Computed values

r2SCAN+rVV10 predicts that monoclinic AgGaTeS (Cc) has an elastic constant (C11) of 84.0 GPa, an elastic constant (C12) of 39.9 GPa, an elastic constant (C13) of 49.7 GPa, an elastic constant (C22) of 87.0 GPa, an elastic constant (C23) of 52.6 GPa and an elastic constant (C33) of 68.4 GPa.

DFT (r2SCAN) gives D022 VPd3 a states at the Fermi level of 0.72 per eV per atom.

r2SCAN + SOC predicts that monoclinic InSbS4 (P2/m) (remark: The undoped crystal's own electrons and holes change the coefficient by 10 μV/K or more up to 10¹⁸ per cm³ at 600 K and up to 10¹⁹ at 900 K, and the second set's often at heavier doping and lower temperature too. Those values, of which some even have their sign reversed, hang on the gap, and on giving electrons and holes the same relaxation time. r2SCAN usually makes a gap too narrow. HSE06 gives these bands a gap of 1.13 eV) has a undoped conductivity over relaxation time (300 K) of 3.1e-05 ×10¹⁸ per Ω m s, a undoped conductivity over relaxation time (600 K) of 0.025 ×10¹⁸ per Ω m s and a undoped conductivity over relaxation time (900 K) of 0.30 ×10¹⁸ per Ω m s.

DFT (r2SCAN) gives monoclinic Ce2NbReN6 (P2_1/c) a states at the Fermi level per eV per atom of its element (Ce 5d) of 0.086, a states at the Fermi level per eV per atom of its element (Ce 4f) of 1.38, a states at the Fermi level per eV per atom of its element (Nb 4d) of 0.39, a states at the Fermi level per eV per atom of its element (Re 5d) of 1.15 and a states at the Fermi level per eV per atom of its element (N 2p) of 0.13.

DFT (r2SCAN) predicts that orthorhombic Hf2CuSi4 (Cmcm) has a field gradient Vzz (Cu) of 1.38 ×10²¹ V/m², a field gradient's asymmetry (Cu) of 0.01, a quadrupole coupling size (Cu) of 7.34 MHz and a highest NQR line (Cu) of 3.67 MHz.

r2SCAN+rVV10 gives CuC10N2H6I4Cl2 (P-1) a net moment of 0.04 μB/atom.

r2SCAN with HSE06 band edges gives an O monovacancy in trigonal ScTiSbO6 (P-31c) (remark: further charges may be stable) an emission width at 300 K (hole capture at charge 0) of 0.66 eV.

DFT (r2SCAN) gives tetragonal Sr3Au2 (P4/mbm) a states at the Fermi level per eV per atom of its element (Sr 4d) of 0.77 and a states at the Fermi level per eV per atom of its element (Au 5d) of 0.046.